DFT results

formula; space group; case; method; remark; result
Na2Co(PO4)F; Pbcn; -; r2SCAN+U; -; Curie–Weiss temperature 0.65 K
CsRbSrF₄; I4mm, No. 107; -; r2SCAN; -; theoretical E_gap 6.32 eV
LaZnSbS; R-3m; -; r2SCAN; -; "unit-cell parameter a 4.605 Å; cell parameter along the c axis 35.27 Å; density 5.509 g/cm3; mean nearest-neighbour distance 2.772 Å"
InSe; Pmmn; -; r2SCAN+rVV10; -; "In-projected mean phonon frequency 96 cm-1; Se-projected mean phonon frequency 133 cm-1"
ordered Cs₀.₅K₀.₅Au; Amm2, No. 38; -; r2SCAN shifted to the HSE06 gap; -; "theoretical offset of the absorption onset above the band gap 0.09 eV; optical absorption edge at 10 μm⁻¹ (direct transitions only) 1.24 eV; α_direct at λ = 589 nm 29 per μm; ideal solar cell efficiency for a 0.5 μm thick absorber with direct absorption only 2.2 %"
TiN (001) on top of SnO₂ (110); -; -; r2SCAN+rVV10; this method failed its lab check; "interface separation energy 1.94 J/m^2; work of adhesion (lesser of the work of separation and twice the metal surface energy) 1.94 J/m^2; θc 85 degrees"
3R-calcium disilicide; -; -; r2SCAN; -; "∂Pa/∂T at constant strain at room temperature 1.6 MPa/K; ∂Pb/∂T at constant strain at room temperature 1.6 MPa/K; temperature derivative of thermal pressure in the c direction at room temperature 2.0 MPa/K"
Zr6GeSb2; P-62m; -; r2SCAN; -; heat of formation -0.80 eV/atom
TlIBr2; R-3m; -; HSE06; -; "theoretical minimum direct band gap 2.64 eV; theoretical E_gap with SO coupling 2.09 eV; theoretical minimum direct band gap with spin-orbit coupling 2.58 eV"
LaAu₆; C2/c, No. 15; -; SevenNet-0 (machine-learned potential); -; heat of formation -0.46 eV/atom
BaMnPF; P4/nmm; (102) surface, ending in MnF over Ba, from the bulk band edges; HSE06; -; surface ionisation energy 3.63 eV
Ni3CdZn2Al12; P4/mmm; (001) surface, no spin; PBEsol; -; surface energy σ 1.05 J/m^2